PBEsol with the coupling to phonons gives LaRhP (space group I41md) a Sommerfeld coefficient γ of 6.02 mJ/(mol K²).
PBEsol with the coupling to phonons gives tetragonal BaRhSi (space group No. 129) a Sommerfeld coefficient γ of 7.45 mJ/(mol K²).